First-principles data

Compound  Symmetry  Case  Functional  Remark  Result
C10H8Cl4O6Pb  C2/c, #15  N-for-O substitution (NO), 8f site at (0.12, 0.09, 0.71), in equilibrium with the host's decomposition products  r2SCAN+rVV10 with HSE06 band edges  -  formation energy with Fermi level at valence band top (charge +1) 2.35 eV; formation energy with Fermi level at valence band top (charge 0) 3.16 eV; formation energy with Fermi level at valence band top (charge -1) 5.09 eV
HoNaRb2F6  I4/m, #87  O-for-F substitution (OF), 4e site at (0, 0, 0.26), most favorable growth conditions for the defect  r2SCAN with HSE06 band edges  -  formation energy with Fermi level at valence band top (charge +2) -1.07 eV; formation energy with Fermi level at valence band top (charge +1) -0.33 eV; formation energy with Fermi level at valence band top (charge 0) 1.71 eV; formation energy with Fermi level at valence band top (charge -1) 6.42 eV
In2Mg2Se5  P-3m1, #164  Al-for-Mg substitution (AlMg), in the growth limit that most favours this defect  r2SCAN+rVV10 with HSE06 band edges  -  formation energy with Fermi level at valence band top (charge +1) -1.03 eV; formation energy with Fermi level at valence band top (charge 0) 0.40 eV
La3SbO3  C2/m  O vacancy, site 4i at 0.31 0 0.59, in the growth that favours it most  r2SCAN with HSE06 band edges  -  formation energy with Fermi level at valence band top (charge +2) 0.50 eV; formation energy with Fermi level at valence band top (charge +1) 0.28 eV; formation energy with Fermi level at valence band top (charge 0) 0.85 eV; formation energy with Fermi level at valence band top (charge -1) 1.50 eV; formation energy with Fermi level at valence band top (charge -2) 2.64 eV
Y6SeO12  R-3, #148  F-for-O substitution (FO), 18f site at (0.03, 0.23, 0.4), in equilibrium with the host's decomposition products  r2SCAN with HSE06 band edges  further charges may be stable  formation energy with Fermi level at valence band top (charge +1) -1.43 eV
tetragonal zirconia  -  Sr-for-Zr substitution (SrZr), in the growth limit that most favours this defect  r2SCAN with HSE06 band edges  further charges may be stable  formation energy with Fermi level at valence band top (charge -2) 6.94 eV
Ca2SrTe3  Immm, #71  La-for-Ca substitution (LaCa), in the growth limit that most favours this defect  r2SCAN+rVV10 with HSE06 band edges  further charges may be stable  formation energy with Fermi level at valence band top (charge +1) -1.65 eV
magnesium cyanamide (MgCN2)  R-3m, #166  Ce-for-Mg substitution (CeMg), in the growth limit that most favours this defect  r2SCAN with HSE06 band edges  -  formation energy with Fermi level at valence band top (charge +2) -1.61 eV; formation energy with Fermi level at valence band top (charge +1) -0.77 eV; formation energy with Fermi level at valence band top (charge -1) 6.67 eV; formation energy with Fermi level at valence band top (charge -2) 11.60 eV; formation energy with Fermi level at valence band top (charge -3) 16.65 eV; formation energy with Fermi level at valence band top (charge -4) 22.33 eV
ordered Mg0.5Zn0.5Se  Cm, #8  Li-for-Mg substitution (LiMg), 2a position (0, 0, 0), optimal growth conditions for forming this defect  r2SCAN+rVV10 with HSE06 band edges  further charges may be stable  formation energy with Fermi level at valence band top (charge 0) 0.93 eV; formation energy with Fermi level at valence band top (charge -1) 1.59 eV
WScN3  P21/m, #11  native W interstitial (W_i), μi fixed by the host's decomposition phases  r2SCAN with HSE06 band edges  further charges may be stable  formation energy with Fermi level at valence band top (charge +5) -4.41 eV; formation energy with Fermi level at valence band top (charge +4) -3.93 eV; formation energy with Fermi level at valence band top (charge +3) -2.46 eV; formation energy with Fermi level at valence band top (charge +1) 1.63 eV
AlAgP2S6  Fdd2, #43  Cl-for-S substitution (ClS), 16b site (0.03, 0.27, 0.66), under growth conditions most favorable to the defect  r2SCAN with HSE06 band edges  -  formation energy with Fermi level at valence band top (charge +1) -0.22 eV; formation energy with Fermi level at valence band top (charge -1) 2.83 eV
ScCoSm2O6  P21/c, #14  vacancy on the Co sublattice (VCo), in the growth limit that most favours this defect  r2SCAN with HSE06 band edges  further charges may be stable  formation energy with Fermi level at valence band top (charge +1) 5.58 eV; formation energy with Fermi level at valence band top (charge -1) 7.65 eV; formation energy with Fermi level at valence band top (charge -3) 9.48 eV
beryllium telluride (BeTe)  F-43m, #216  Cu-for-Be substitution (CuBe), in the growth limit that most favours this defect  r2SCAN with HSE06 band edges  -  formation energy with Fermi level at valence band top (charge 0) 0.77 eV; formation energy with Fermi level at valence band top (charge -1) 1.25 eV
ZrTiO4  P2/c  Zr vacancy, in the growth that favours it most  r2SCAN with HSE06 band edges  -  formation energy with Fermi level at valence band top (charge +3) 3.69 eV; formation energy with Fermi level at valence band top (charge +2) 4.75 eV; formation energy with Fermi level at valence band top (charge +1) 5.81 eV; formation energy with Fermi level at valence band top (charge 0) 6.86 eV; formation energy with Fermi level at valence band top (charge -1) 8.35 eV; formation energy with Fermi level at valence band top (charge -3) 11.89 eV
WZnN2  P63/mmc, #194  Al-for-Zn substitution (AlZn), μi fixed by the host's decomposition phases  r2SCAN with HSE06 band edges  further charges may be stable  formation energy with Fermi level at valence band top (charge +1) 0.41 eV; formation energy with Fermi level at valence band top (charge 0) 1.36 eV
cubic zirconium(IV) nitride  -  vacancy on the Zr sublattice (VZr), μi fixed by the host's decomposition phases  r2SCAN with HSE06 band edges  further charges may be stable  formation energy with Fermi level at valence band top (charge +2) 3.81 eV; formation energy with Fermi level at valence band top (charge +1) 4.61 eV; formation energy with Fermi level at valence band top (charge 0) 5.52 eV; formation energy with Fermi level at valence band top (charge -2) 5.95 eV; formation energy with Fermi level at valence band top (charge -4) 6.57 eV
ordered Mg0.25Cd0.75O  P-43m, #215  native O interstitial (O_i), in the growth limit that most favours this defect  r2SCAN with HSE06 band edges  -  formation energy with Fermi level at valence band top (charge +2) 2.29 eV; formation energy with Fermi level at valence band top (charge +1) 1.64 eV; formation energy with Fermi level at valence band top (charge 0) 2.56 eV; formation energy with Fermi level at valence band top (charge -1) 4.81 eV
half-Heusler titanium cobalt antimonide  -  Ge-for-Sb substitution (GeSb), in the growth limit that most favours this defect  r2SCAN with HSE06 band edges  -  formation energy with Fermi level at valence band top (charge 0) 0.76 eV; formation energy with Fermi level at valence band top (charge -1) 0.79 eV
MgZrN2  R-3m  interstitial Mg, in the growth that favours it most  r2SCAN with HSE06 band edges  further charges may be stable  formation energy with Fermi level at valence band top (charge +2) 0.16 eV; formation energy with Fermi level at valence band top (charge +1) 2.19 eV; formation energy with Fermi level at valence band top (charge 0) 4.23 eV
Al2SnB2O6F2  I41/amd, #141  Sb-for-Sn substitution (SbSn), in the growth limit that most favours this defect  r2SCAN with HSE06 band edges  further charges may be stable  formation energy with Fermi level at valence band top (charge +1) -1.39 eV; formation energy with Fermi level at valence band top (charge 0) 2.04 eV; formation energy with Fermi level at valence band top (charge -1) 5.82 eV; formation energy with Fermi level at valence band top (charge -2) 10.22 eV; formation energy with Fermi level at valence band top (charge -3) 15.11 eV
BiLuO3  C2/c, #15  vacancy on the O sublattice (VO), 8f (0.15, 0.04, 0.83), growth conditions giving the lowest defect formation energy  r2SCAN with HSE06 band edges  further charges may be stable  formation energy with Fermi level at valence band top (charge +2) -3.40 eV; formation energy with Fermi level at valence band top (charge +1) -0.35 eV; formation energy with Fermi level at valence band top (charge 0) 2.43 eV; formation energy with Fermi level at valence band top (charge -1) 5.96 eV; formation energy with Fermi level at valence band top (charge -2) 9.03 eV
In7GeIrO8  F-43m, #216  vacancy on the Ir sublattice (VIr), in the growth limit that most favours this defect  r2SCAN with HSE06 band edges  -  formation energy with Fermi level at valence band top (charge +2) 0.64 eV; formation energy with Fermi level at valence band top (charge +1) 0.75 eV; formation energy with Fermi level at valence band top (charge 0) 2.13 eV
Ge4Se9  Pca21, #29  vacancy on the Se sublattice (VSe), 4a position (0.15, 0.3, 0.09), optimal growth conditions for forming this defect  r2SCAN+rVV10 with HSE06 band edges  further charges may be stable  formation energy with Fermi level at valence band top (charge 0) 1.20 eV; formation energy with Fermi level at valence band top (charge -1) 2.91 eV; formation energy with Fermi level at valence band top (charge -2) 4.77 eV
tetragonal yttrium oxyfluoride  -  native F interstitial (F_i), in the growth limit that most favours this defect  r2SCAN with HSE06 band edges  further charges may be stable  formation energy with Fermi level at valence band top (charge +1) 3.13 eV; formation energy with Fermi level at valence band top (charge -1) 3.50 eV
AlHg2AgS4  I-42m, #121  vacancy on the Al sublattice (VAl), in the growth limit that most favours this defect  r2SCAN with HSE06 band edges  further charges may be stable  formation energy with Fermi level at valence band top (charge +3) -0.55 eV; formation energy with Fermi level at valence band top (charge +2) 0.27 eV; formation energy with Fermi level at valence band top (charge +1) 0.94 eV; formation energy with Fermi level at valence band top (charge 0) 1.94 eV; formation energy with Fermi level at valence band top (charge -1) 2.85 eV; formation energy with Fermi level at valence band top (charge -2) 4.23 eV
B-Ta2O5  C2/c  interstitial Co, in the growth that favours it most  r2SCAN with HSE06 band edges  further charges may be stable  formation energy with Fermi level at valence band top (charge +4) -8.54 eV; formation energy with Fermi level at valence band top (charge +3) -7.66 eV; formation energy with Fermi level at valence band top (charge +2) -5.47 eV; formation energy with Fermi level at valence band top (charge +1) -2.28 eV
Mo2InBi3O12  C2/c, #15  vacancy on the Bi sublattice (VBi), 4e site at (0, 0.16, 0.25), most favorable growth conditions for the defect  r2SCAN with HSE06 band edges  -  formation energy with Fermi level at valence band top (charge +3) 3.42 eV; formation energy with Fermi level at valence band top (charge +2) 3.04 eV; formation energy with Fermi level at valence band top (charge +1) 3.18 eV; formation energy with Fermi level at valence band top (charge 0) 4.33 eV; formation energy with Fermi level at valence band top (charge -3) 8.63 eV
Mg6SeS5  C2/m, #12  N-for-S substitution (NS), 4g position, fractional coordinates 0, 0.33, 0, growth environment where the defect forms most readily  r2SCAN with HSE06 band edges  -  formation energy with Fermi level at valence band top (charge +1) 2.20 eV; formation energy with Fermi level at valence band top (charge 0) 2.28 eV; formation energy with Fermi level at valence band top (charge -1) 2.78 eV
ordered Cd0.75Zn0.25O  Pmn21, #31  Cd on the Zn site (CdZn), in the growth limit that most favours this defect  r2SCAN with HSE06 band edges  -  formation energy with Fermi level at valence band top (charge 0) 0.38 eV
LaAs2  P21/c  Si on As's site, site 4e at 0.28 0.62 0.45, in the growth that favours it most  r2SCAN+rVV10 with HSE06 band edges  -  formation energy with Fermi level at valence band top (charge +1) 1.44 eV; formation energy with Fermi level at valence band top (charge 0) 1.37 eV; formation energy with Fermi level at valence band top (charge -1) 1.55 eV
Cd2Na14O9  P-3, #147  Na on the Cd site (NaCd), in the growth limit that most favours this defect  r2SCAN with HSE06 band edges  further charges may be stable  formation energy with Fermi level at valence band top (charge +1) 1.27 eV; formation energy with Fermi level at valence band top (charge -1) 2.05 eV
PdZnSr3O6  R-3c, #167  vacancy on the Pd sublattice (VPd), in the growth limit that most favours this defect  r2SCAN with HSE06 band edges  further charges may be stable  formation energy with Fermi level at valence band top (charge +2) 4.34 eV; formation energy with Fermi level at valence band top (charge +1) 4.20 eV; formation energy with Fermi level at valence band top (charge 0) 5.33 eV; formation energy with Fermi level at valence band top (charge -1) 7.15 eV; formation energy with Fermi level at valence band top (charge -2) 8.17 eV; formation energy with Fermi level at valence band top (charge -4) 11.63 eV